DFT results

| Formula | Space group | System | Method | Remark | Result |
|---|---|---|---|---|---|
| indium monobismuthide | P4/nmm, tetragonal | - | r2SCAN | - | (1/ρ)(dρ/dT) at 300 K 0.34 % per K; specific electrical resistance at 77 K 11 μΩ·cm; resistivity of a 8 nm nanowire along the most favorable of the three axes at 300 K 66 μΩ·cm; current-weighted MFP at 300 K 9.1 nm; Drude momentum relaxation time at 300 K 9.5 fs; Wiedemann–Franz electronic thermal conductivity at 300 K 15 W m⁻¹ K⁻¹ |
| C16H10N4O2 | P-1 | - | r2SCAN+rVV10 | - | distance between the nearest carbon and hydrogen atoms 1.08 Å; distance between the nearest carbon and oxygen atoms 1.21 Å; distance between the nearest carbon and nitrogen atoms 1.31 Å; shortest C–C distance 1.38 Å |
| Sn2AlNi9 | P4/mmm, tetragonal | - | r2SCAN | - | net magnetization 0.00 μ_B/atom |
| Ag4Ca4Sr3 | Immm, orthorhombic | - | r2SCAN | - | DOS at EF 0.72 per eV per atom |
| Bi3PbLi3Te7 | R3, rhombohedral | temperature: 600, bands: hse06, carriers: electrons, doping: 19 | r2SCAN's bands fitted to HSE06's (with spin-orbit coupling) | - | HSE06+SOC band gap of the bands used 0.57 eV |
| PmAlH6 | R-3m | - | HSE06 | 4f levels left out | calculated direct band gap 3.77 eV |
| Ba2Cu2Ga | Immm | - | r2SCAN | - | lightness (L*) 79; colour parameter a* -3; yellowness (b*) 9; C* value in CIELAB color space 10 |
| Al3InSb3As | P3m1, trigonal | +2% biaxial strain in the (11-20) plane | PBEsol | - | strain energy Es 7.161 meV per atom; average in-plane normal stress (+ tensile, − compressive) 1.990 GPa |
| In5LaBa4 | P4/mmm, tetragonal | - | r2SCAN | - | formation enthalpy -0.54 eV atom⁻¹ |
| Ba2ZnGe2O7 | P-421m | - | r2SCAN | - | incompressibility 84 GPa |
| AlAu5Ca | I-4m2, tetragonal | - | r2SCAN | - | formation enthalpy -0.52 eV atom⁻¹ |
| YbO2H2Cl | P2_1/m, monoclinic | at 300 K | r2SCAN+rVV10 | - | cubic anharmonicity of the forces at classical thermal amplitudes as a percentage of the harmonic term 18; percentage share of four-phonon interactions in the scattering of heat-conducting phonons 9; percentage contribution of tunneling to thermal conductivity 6 |
| BiGaCoLa2 | P4/mmm, tetragonal | - | r2SCAN+rVV10 | - | average net Bader charge per La atom 1.27 e; average net Bader charge per Co atom -0.97 e; average net Bader charge per Ga atom -0.16 e; average net Bader charge per Bi atom -1.42 e |
| neptunium(IV) fluoride | C2/c, monoclinic | - | HSE06 | - | calculated direct band gap 3.90 eV |
| ZnMg14CuO16 | P4/mmm, tetragonal | - | r2SCAN and HSE06 | - | high-frequency relative permittivity 3.22; ionic contribution to the dielectric constant 7.35; optical refractive index 1.79; birefringence δ 0.034; below-gap reflectance 0.081; electronic polarizability 30.3 Å³ per formula unit |
| MoLa2O6 | I4_1/acd, tetragonal | interstitial molybdenum (Mo_{i}) | r2SCAN with HSE06 band edges | - | FWHM at 300 K of the luminescence from electron capture by a centre of charge +6 0.52 eV |